First-principles data

We ran r2SCAN on MgY₂SiO₆ (space group P2₁/c, no. 14) and found that its net magnetic moment is 0.00 μB per formula unit.
We ran r2SCAN+rVV10 on CdOHF (space group P3̄m1, no. 164) and found that its net magnetic moment is 0.00 μB per formula unit.